{"compound": "Fe₂Pt", "space_group": "I4₁/amd, No. 141", "system": "Bᵢ defect", "method": "DFT (r2SCAN)", "E_bind (single B interstitial) [eV]": -0.62, "volume occupied by a single inserted B atom [Å3]": 3.6, "difference in total cell magnetic moment (with minus without one interstitial B atom) [μB]": -2.09}